Simulation summary

Compound & Space group & System & Method & Remark & Formation energy with the Fermi level at midgap [eV] \\
\hline
Ba$_2$Si$_5$N$_8$ & Pmn2$_1$ & Si self-interstitial, under the most favorable growth conditions for the defect & r²SCAN with HSE06 band edges & further charges may be stable & 5.15 \\